Calculated properties

Ge2SiO6 (I-42d) by HSE → unit cell volume 575.6 Å³, number of atoms in the cell 36